DFT results

Compound  Space group  Functional  Result
NaCaLaCl6  P3  vdW-DF  unit cell volume (Z = 1) 224.1 Å³
chalcopyrite As$_2$GeZn  -  LAK  unit cell volume 380.5 Å³; number of formula units Z 4
CaSn3Se4  Cmmm  r²SCAN+rVV10  unit cell volume 429.6 Å³; number of atoms in the cell 16
LaRh3Si2  P6/mmm  LDA  unit cell volume (Z = 1) 96.42 Å³